formula & space group & theory & result \\
\hline
ordered Sn0.5Ge0.5O & P4mm, tetragonal & r2SCAN+rVV10 & volume of the conventional unit cell (4 atoms) 61.40 Å³; volume per atom 15.35 Å³ \\
SrCaZrTiO6 & P42/m, tetragonal & MACE-MPA-0 (machine-learned potential) & volume of the conventional unit cell 259.2 Å³; number of formula units Z 2 \\
K3Cu3P2 & Cmcm & r2SCAN+rVV10 & volume of the unit cell 736.6 Å³; number of formula units Z 4; volume per atom 23.02 Å³ \\
Zr5Ge3 & P63/mcm, hexagonal & DFT (r2SCAN) & unit cell volume 317.8 Å³; number of formula units Z 2 \\